{"compound": "orthorhombic La2Ga3", "space_group": "Cmce", "method": "DFT (r2SCAN)", "reflectance at 450 nm [%]": 57, "reflectance at 550 nm [%]": 61, "reflectance at 633 nm [%]": 58, "reflectance at 650 nm [%]": 58}
{"compound": "YPd6Cu6", "space_group": "Immm", "method": "DFT (r2SCAN)", "reflectance at 450 nm [%]": 54, "reflectance at 550 nm [%]": 55, "reflectance at 633 nm [%]": 59, "reflectance at 650 nm [%]": 60}
{"compound": "orthorhombic PaTcSiH2", "space_group": "Cmcm", "method": "DFT (r2SCAN)", "reflectance at 450 nm [%]": 43, "reflectance at 550 nm [%]": 54, "reflectance at 633 nm [%]": 56, "reflectance at 650 nm [%]": 55}
{"compound": "tetragonal YNiZnGa2", "space_group": "I-4m2", "method": "DFT (r2SCAN)", "reflectance at 450 nm [%]": 45, "reflectance at 550 nm [%]": 39, "reflectance at 633 nm [%]": 45, "reflectance at 650 nm [%]": 47}
{"compound": "cubic LiLuPtPb", "space_group": "F-43m", "method": "DFT (r2SCAN)", "reflectance at 450 nm [%]": 63, "reflectance at 550 nm [%]": 50, "reflectance at 633 nm [%]": 50, "reflectance at 650 nm [%]": 49}
{"compound": "hexagonal MgNi3Ga2", "space_group": "P6/mmm", "method": "DFT (r2SCAN)", "reflectance at 450 nm [%]": 49, "reflectance at 550 nm [%]": 56, "reflectance at 633 nm [%]": 61, "reflectance at 650 nm [%]": 62}
{"compound": "TaVB", "space_group": "Pnma", "method": "DFT (r2SCAN)", "reflectance at 450 nm [%]": 48, "reflectance at 550 nm [%]": 53, "reflectance at 633 nm [%]": 54, "reflectance at 650 nm [%]": 54}
{"compound": "monoclinic Ir4Sn3Ge", "space_group": "Pm", "method": "DFT (r2SCAN)", "reflectance at 450 nm [%]": 49, "reflectance at 550 nm [%]": 52, "reflectance at 633 nm [%]": 54, "reflectance at 650 nm [%]": 55}
{"compound": "BaZn12", "space_group": "I4/mmm", "method": "DFT (r2SCAN)", "reflectance at 450 nm [%]": 78, "reflectance at 550 nm [%]": 76, "reflectance at 633 nm [%]": 75, "reflectance at 650 nm [%]": 74}
{"compound": "orthorhombic Pd4AlSi", "space_group": "Pnma", "method": "DFT (r2SCAN)", "reflectance at 450 nm [%]": 49, "reflectance at 550 nm [%]": 54, "reflectance at 633 nm [%]": 53, "reflectance at 650 nm [%]": 53}
{"compound": "hexagonal CoIn", "space_group": "P6/mmm", "method": "DFT (r2SCAN)", "reflectance at 450 nm [%]": 52, "reflectance at 550 nm [%]": 56, "reflectance at 633 nm [%]": 55, "reflectance at 650 nm [%]": 55}
{"compound": "hexagonal Nb5Ge3B", "space_group": "P6_3/mcm", "method": "DFT (r2SCAN)", "reflectance at 450 nm [%]": 48, "reflectance at 550 nm [%]": 52, "reflectance at 633 nm [%]": 55, "reflectance at 650 nm [%]": 55}
{"compound": "orthorhombic La2AuSn", "space_group": "Amm2", "method": "DFT (r2SCAN)", "reflectance at 450 nm [%]": 47, "reflectance at 550 nm [%]": 50, "reflectance at 633 nm [%]": 49, "reflectance at 650 nm [%]": 50}
{"compound": "rhombohedral MgMnPt4Al2", "space_group": "R-3m", "method": "DFT (r2SCAN)", "reflectance at 450 nm [%]": 43, "reflectance at 550 nm [%]": 50, "reflectance at 633 nm [%]": 64, "reflectance at 650 nm [%]": 66}
{"compound": "ScIn2F6", "space_group": "P-1", "method": "DFT (r2SCAN)", "reflectance at 450 nm [%]": 25, "reflectance at 550 nm [%]": 37, "reflectance at 633 nm [%]": 37, "reflectance at 650 nm [%]": 37}
{"compound": "orthorhombic Mg5Ir3", "space_group": "Cmmm", "method": "DFT (r2SCAN)", "reflectance at 450 nm [%]": 58, "reflectance at 550 nm [%]": 62, "reflectance at 633 nm [%]": 67, "reflectance at 650 nm [%]": 67}